DFT results

BeGaSiP3 in P1 / r2SCAN+rVV10 / total magnetic moment 0.00 μB per formula unit
calcium carbonate (CaCO3) in P-62c / hybrid DFT (HSE06) / total spin moment 0.00 μB/formula unit
Ba2NiPtO6 in P-3m1 / r2SCAN+U / magnetic moment per formula unit 0.00 μB
LuCoPO in P4/nmm / hybrid DFT (HSE06) (remark: another spin order may be lower) / total magnetic moment 0.65 μB per formula unit
LiTlZn2Te4 in I-42m / r2SCAN+rVV10 / net moment per formula unit 0.00 μB
Hf2Fe2In in P4/mbm / DFT-PBE / total magnetic moment per formula unit 2.83 μB
Bh CoPt in P-6m2 / DFT-PBE / net moment per formula unit 2.24 μB
Cd2Zn2PSeSBr in Pc / DFT (r2SCAN) / total magnetic moment 0.00 μB per formula unit
La2Rh2Al in C2/c / DFT-PBEsol / net magnetic moment 0.00 μB/formula unit
CrCoB8 in P2/m / DFT (r2SCAN) / total magnetic moment 0.00 μB/formula unit
HoPd2Ge2 in I4/mmm / DFT-PBE (remark: 4f moments left out) / total magnetic moment 0.00 μB per formula unit
KCd(CO3)F in P-6c2 / r2SCAN+rVV10 / total magnetic moment 0.00 μB/formula unit
CuBe2GaTe4 in I-42m / r2SCAN+rVV10 / magnetic moment 0.00 μB/formula unit
AgCuBr2 in P-42m / r2SCAN+rVV10 / total magnetic moment 0.00 μB/formula unit
YNiSi in P-6m2 / DFT-PBEsol / net magnetic moment 0.00 μB/formula unit
CrB-type LaGa / DFT (r2SCAN) / net magnetic moment 0.09 μB/formula unit
Mn3Pd2Au in Cmmm / DFT-PBE (remark: another spin order may be lower) / total spin moment per formula unit 12.76 μB
V2ZrCo3 in P4/mmm / vdW-DF-cx (remark: another spin order may be lower) / net magnetic moment 1.44 μB per formula unit
K3VO4 in P213 / DFT (r2SCAN) / net magnetic moment 0.00 μB/formula unit
LuMgIn2 in Cmcm / DFT (r2SCAN) / total magnetic moment 0.00 μB per formula unit
MoV3S4Se4 in P3m1 / SCAN+rVV10 (remark: another spin order may be lower) / magnetic moment per formula unit 2.83 μB
Ni3SnTeO8 in R-3m / r2SCAN+U (remark: the magnetic order is undecided) / total spin moment 4.00 μB/formula unit
Rb2KFeO3 in C2/m / PBE+U / total magnetic moment 0.00 μB per formula unit
IrI2Cl in C2/m / r2SCAN+rVV10 / magnetic moment 0.00 μB/formula unit
Ba2Mg2Sb3 in C2/m / r2SCAN+rVV10 / total spin moment 0.00 μB per formula unit
K3Ca2RuO6 in C2/m / DFT (r2SCAN) / magnetic moment per formula unit 0.00 μB
Ti2PtAuAl2 in P-6m2 / DFT (r2SCAN) / magnetic moment 1.70 μB per formula unit
CdVO3 in P4mm / DFT-PBEsol (remark: another spin order may be lower) / total magnetic moment per formula unit 0.55 μB
nickel trifluoride (NiF3) in Pm-3m / SOGGA (remark: doubtful) / magnetic moment per formula unit 0.48 μB
TbPdTl in P-62m / DFT (r2SCAN) (remark: 4f moments left out) / total magnetic moment 0.00 μB per formula unit
CaCu2F7 in C2/c / DFT (r2SCAN) / net moment 0.00 μB/formula unit
NbCo2Fe in P4/mmm / MS1 (remark: not the ground state) / total magnetic moment per formula unit 5.97 μB